When amorphous C78H22 at 2.332 g/cm³ is calculated with r2SCAN+rVV10 (remark: a learned potential made the glass), the system pressure is 8.3 GPa.
When amorphous BC:H (11 at.% B, 40 at.% C and 49 at.% H, density 1.324 g/cm³) is calculated with r2SCAN+rVV10 (remark: a learned potential made the glass), the system pressure is 0.9 GPa.